Computed values

Compound, Symmetry, Theory, Reflectivity (450 nm) [%], Reflectivity (550 nm) [%], Reflectivity (633 nm) [%], Reflectivity (650 nm) [%]
HfTiC2, R-3m, DFT (r2SCAN), 41, 44, 46, 46